Computed values

According to r²SCAN+rVV10, R-3m Sb2Te2Se(0001) on Fm-3m HfO2(111) has a work of separation of 0.312 J/m², a shortest interatomic distance across the interface of 3.30 Å and an interface dipole of -0.105 eV.
At the r²SCAN+rVV10 level, Hf3Te2 (001) on top of ditantalum silicide (211) shows a work of separation of 0.96 J/m², a shortest interatomic distance across the interface of 2.65 Å and a contact potential difference Φ(Hf3Te2) − Φ(Ta2Si) of -0.41 eV.